First-principles data

When WPd4Au (space group Pmmm) is calculated with DFT-r2SCAN, the elastic modulus c11 is 342 GPa, the elastic modulus c12 is 176 GPa, the elastic modulus c13 is 122 GPa, the elastic modulus c22 is 280 GPa, the elastic modulus c23 is 161 GPa and the elastic modulus c33 is 322 GPa.
When HfTiMoAl (space group P4mm) is calculated with DFT-r2SCAN, the elastic modulus c11 is 229 GPa, the elastic modulus c12 is 102 GPa, the elastic modulus c13 is 99.8 GPa, the elastic modulus c33 is 197 GPa, the elastic modulus c44 is 60.4 GPa and the elastic modulus c66 is 73.7 GPa.
We ran DFT-r2SCAN on CuGeO3 (space group R-3) and found that its elastic modulus c15 is 3.0 GPa.
We ran DFT-r2SCAN on Y4HfN5 (space group I4) and found that its elastic modulus c11 is 380 GPa, its elastic modulus c12 is 93.4 GPa, its elastic modulus c13 is 87.5 GPa, its elastic modulus c33 is 331 GPa, its elastic modulus c44 is 137 GPa and its elastic modulus c66 is 143 GPa.
We ran DFT-r2SCAN on Ba8SrCa2 (space group C2/m) and found that its elastic modulus c46 is -0.1 GPa.
We ran DFT-r2SCAN on Ti2Zn3 (space group I4/mmm) and found that its elastic modulus c11 is 192 GPa, its elastic modulus c12 is 59.7 GPa, its elastic modulus c13 is 88.4 GPa, its elastic modulus c33 is 162 GPa, its elastic modulus c44 is 106 GPa and its elastic modulus c66 is 54.4 GPa.
We ran r2SCAN+U on CuCoAs2O7 (space group P1) and found that its elastic modulus c44 is 48.0 GPa, its elastic modulus c55 is 47.6 GPa, its elastic modulus c66 is 63.3 GPa, its elastic modulus c14 is -4.0 GPa, its elastic modulus c15 is -5.3 GPa and its elastic modulus c16 is 16.9 GPa.
When spinel CuInSnS4 (space group Imma) is calculated with DFT-r2SCAN, the elastic modulus c44 is 47.3 GPa, the elastic modulus c55 is 50.9 GPa and the elastic modulus c66 is 22.1 GPa.
We ran DFT-r2SCAN on hexagonal ZrO (space group P-62m) and found that its elastic modulus c11 is 361 GPa, its elastic modulus c12 is 110 GPa, its elastic modulus c13 is 144 GPa, its elastic modulus c33 is 383 GPa and its elastic modulus c44 is 139 GPa.
When Ba3InRuIrO9 (space group P6_3mc) is calculated with DFT-r2SCAN, the elastic modulus c11 is 215 GPa, the elastic modulus c12 is 81.4 GPa, the elastic modulus c13 is 80.8 GPa, the elastic modulus c33 is 235 GPa and the elastic modulus c44 is 22.1 GPa.
We ran DFT-r2SCAN on Sr3CuRhO6 (space group C2/c) and found that its elastic modulus c11 is 169 GPa, its elastic modulus c12 is 78.6 GPa, its elastic modulus c13 is 78.5 GPa, its elastic modulus c22 is 171 GPa, its elastic modulus c23 is 61.3 GPa and its elastic modulus c33 is 208 GPa.
We ran DFT-r2SCAN on Ni6Co3S8 (space group Imm2) and found that its elastic modulus c44 is 54.2 GPa, its elastic modulus c55 is 49.7 GPa and its elastic modulus c66 is 31.9 GPa.